DFT results

HSE06 run on ZrSc₂Ba₃O₉ (P3̄m1) finished: volume of the conventional unit cell = 219.5 Å³, number of formula units Z = 1, volume per atom = 14.64 Å³